Calculated properties

Formula	Space group	Case	Theory	Calculated highest occupied to lowest unoccupied eigenvalue gap [eV]
Ga2Te2BrI	Cm	neutral Te antisite on the I site (Te_I), 36-atom cell	BLYP+D3(BJ)	0.076
In5Al2P4Sb3	Cm	-	HSE06	0.156